Hf2ZrNi4As4 [Pm, #6], at 600 kelvin / r2SCAN meta-GGA (remark: metallic, and in good metals electrons carry most of the heat; the lattice part leaves out scattering by electrons, so may be too high) / κL ∥ a (within one 100 nm grain) 1.2 W/mK / lattice thermal conductivity κL of an individual 100 nm crystallite along the b axis 2.1 W/mK / intragrain lattice thermal conductivity along c for a grain size of 100 nm 1.7 W/mK
triclinic magnesium pyroborate, at 300 kelvin / r2SCAN meta-GGA / κL ∥ a (within one 100 nm grain) 9.3 W/mK / lattice thermal conductivity κL of an individual 100 nm crystallite along the b axis 7.2 W/mK / intragrain lattice thermal conductivity along c for a grain size of 100 nm 6.3 W/mK
Ba4HfS6 [R-3c, #167], at 600 kelvin / r²SCAN+rVV10 / κL ∥ a (within one 100 nm grain) 0.71 W/mK / lattice thermal conductivity κL of an individual 100 nm crystallite along the b axis 0.71 W/mK / intragrain lattice thermal conductivity along c for a grain size of 100 nm 0.94 W/mK
RbNdP4O12 [C2/c], at 600 K / r2SCAN meta-GGA / κL ∥ a (within one 100 nm grain) 0.96 W/mK / lattice thermal conductivity κL of an individual 100 nm crystallite along the b axis 0.92 W/mK / intragrain lattice thermal conductivity along c for a grain size of 100 nm 0.82 W/mK
CrVO4-type indium phosphate [Cmcm, #63], at 300 kelvin / r2SCAN meta-GGA / κL ∥ a (within one 100 nm grain) 8.3 W/mK / lattice thermal conductivity κL of an individual 100 nm crystallite along the b axis 3.9 W/mK / intragrain lattice thermal conductivity along c for a grain size of 100 nm 5.8 W/mK
Ba3Nb2O2(PO4)4 [P-1, #2], at 300 kelvin / r2SCAN meta-GGA / κL ∥ a (within one 100 nm grain) 1.1 W/mK / lattice thermal conductivity κL of an individual 100 nm crystallite along the b axis 0.72 W/mK / intragrain lattice thermal conductivity along c for a grain size of 100 nm 0.77 W/mK
trirutile Cr2WO6, at 300 kelvin / r²SCAN+U / κL ∥ a (within one 100 nm grain) 12 W/mK / lattice thermal conductivity κL of an individual 100 nm crystallite along the b axis 12 W/mK / intragrain lattice thermal conductivity along c for a grain size of 100 nm 12 W/mK
GdMnO3 [Pnma], at 300 K / r²SCAN+U / κL ∥ a (within one 100 nm grain) 3.4 W/mK / lattice thermal conductivity κL of an individual 100 nm crystallite along the b axis 5.0 W/mK / intragrain lattice thermal conductivity along c for a grain size of 100 nm 3.7 W/mK